DFT results

We ran r²SCAN on AuCa2Si2 [C2/m] and found that its elastic constant (C11) is 87.6 GPa, its elastic constant (C12) is 43.4 GPa, its elastic constant (C13) is 14.0 GPa, its elastic constant (C22) is 143 GPa, its elastic constant (C23) is 44.4 GPa and its elastic constant (C33) is 96.4 GPa.
We ran r2SCAN+rVV10 on InTe [Fm-3m] and found that its width of the clear window above the lowest plasmon is 0.11 eV, its width of the hyperbolic range of photon energy is 0.00 eV, its chroma C* is 17, its lightness L* is 73, its redness a* is -10 and its yellowness b* is -13.
When UO2Br2·3H2O [P21/c] is calculated with r²SCAN, the r2SCAN gap without the coupling is 2.02 eV.
We ran r²SCAN on AmCs3F8 [I4/mmm] and found that its effective density of valence states at 300 K is 6.7e+20 per cm³, its distance to the next valence band of its spin is 0.50 eV and its distance to the valence top of the other spin is 0.71 eV.
When BiPdS [P213] is calculated with r²SCAN (remark: metallic, and in good metals electrons carry most of the heat), the bulk over shear modulus is 2.79, the longitudinal sound speed is 3.86 km/s, the transverse sound speed is 1.90 km/s, the mean sound speed is 2.14 km/s, the Debye temperature is 229 K and the minimum lattice thermal conductivity is 0.56 W/(m K).
When n-type conduction in AgBi2InS5 [Cmc21] is calculated with r2SCAN + SOC (remark: The undoped crystal's own electrons and holes change the coefficient by 10 μV/K or more up to 10¹⁸ per cm³ at 900 K, and the second set's often at heavier doping and lower temperature too. Those values hang on the gap, and on giving electrons and holes the same relaxation time. r2SCAN usually makes a gap too narrow. HSE06 gives these bands a gap of 1.51 eV), the Seebeck coefficient at 300 K (doping 1e+18 per cm³) is -478 μV/K, the Seebeck coefficient at 300 K (doping 1e+19 per cm³) is -283 μV/K, the Seebeck coefficient at 300 K (doping 1e+20 per cm³) is -115 μV/K and the Seebeck coefficient at 300 K (doping 1e+21 per cm³) is -52 μV/K.
We ran r²SCAN on C2SSc4Sn [P-6m2] and found that its states at Fermi level with spin-orbit coupling is 0.19 per eV per atom.
We ran r²SCAN on ordered Ga0.5Al0.5BSb2 [Pmm2] (+1% (001) biaxial strain) and found that its longest distance from Sb to its first shell of neighbours is 2.615 Å and its strain normal to the (001) plane is -0.681 %.